With DFT (PBE), we obtain for Ti₂Ni₂GeSi₃ (Pm) a cell volume V of 112.9 Å³ and a number of formula units Z of 1.